compound & space group & case & theory & theoretical Kane parameter Ep for the transition across the lowest direct bandgap [eV] \\
\hline
ZnSnO2 & #14 & - & DFT (r2SCAN) & 3.17 \\
germanium monosulfide (GeS) & #63 & - & r2SCAN+D4 & 3.07 \\
PtGaIrSiS2 & #4 & gap: HSE06, wavelength: 230, thickness: 500 & DFT (r2SCAN) & 1.03 \\